Computed values

Crystal & Space group & Method & Calculated minimum direct band gap [eV] \\
\hline
Cs$_{3}$OI & P6$_{3}$/mmc, no. 194 & DFT-HSE06 & 2.94 \\